{"formula": "MgTiNi2Sb2", "sg": "#160", "xc": "PBE", "unit cell volume (hexagonal axes, 18 atoms) [Å³]": 325.8}
{"formula": "Li2PbGeSe4", "sg": "I-42m", "xc": "r²SCAN", "unit cell volume [Å³]": 383.9, "number of atoms in the cell": 16}
{"formula": "Hf2Nb3S2", "sg": "#139", "xc": "r²SCAN", "unit cell volume [Å³]": 255.4, "number of atoms in the cell": 14}
{"formula": "phenakite-type lithium tetrafluoroberyllate", "xc": "r2SCAN+rVV10", "unit cell volume (hexagonal axes, 126 atoms) [Å³]": 1341}
{"formula": "CdNbF6", "sg": "#225", "xc": "MS1", "unit cell volume [Å³]": 601.4, "number of formula units Z": 4}
{"formula": "YSc2Hf3C6", "sg": "#12", "xc": "PBEsol", "unit cell volume [Å³]": 308.3, "number of atoms in the cell": 24}
{"formula": "SrTa2O6 (strontium metatantalate)", "sg": "#162", "xc": "MACE-MPA-0 (machine-learned potential)", "unit cell volume (9 atoms) [Å³]": 133.8}
{"formula": "CsSbP2O8", "sg": "#147", "xc": "MACE-MPA-0 (machine-learned potential)", "unit cell volume [Å³]": 195.4, "number of atoms in the cell": 12}
{"formula": "WAu4", "sg": "R-3m", "xc": "PET-OMat-S (machine-learned potential)", "unit cell volume (hexagonal axes, 15 atoms) [Å³]": 261.4}
{"formula": "CoNi2Si4", "sg": "#166", "xc": "SCAN+rVV10", "unit cell volume (hexagonal axes, Z = 3) [Å³]": 262.0}
{"formula": "TaPt3", "sg": "#225", "xc": "r²SCAN", "unit cell volume (16 atoms) [Å³]": 254.8}
{"formula": "C6H8Ag2N4O6S", "sg": "P-1", "xc": "r2SCAN+rVV10", "unit cell volume [Å³]": 551.3, "number of formula units Z": 2, "volume per atom [Å³]": 10.21}
{"formula": "LiYS2", "sg": "#166", "xc": "PBE", "unit cell volume (hexagonal axes) [Å³]": 245.5, "number of atoms in the cell": 12}
{"formula": "TiSn2SiO8", "sg": "#2", "xc": "MACE-MPA-0 (machine-learned potential)", "unit cell volume [Å³]": 130.1, "number of atoms in the cell": 12}
{"formula": "P-phase NaNbO3", "sg": "Pbcm", "xc": "HSEsol", "unit cell volume [Å³]": 462.4, "number of atoms in the cell": 40}
{"formula": "Rb2BrCl4", "sg": "P21/m", "xc": "r2SCAN+rVV10", "unit cell volume (Z = 2) [Å³]": 429.8}